First-principles data

Crystal; Space group; Theory; Incompressibility [GPa]
Nd₂AuP₃; Pnma, orthorhombic; r²SCAN; 79
GeNb₂Te₄; P2₁/c, monoclinic; r2SCAN+rVV10; 39